Simulation summary

We ran r2SCAN meta-GGA on MgSnO3 [R3c] and found that its volume is 11.1 Å³/atom.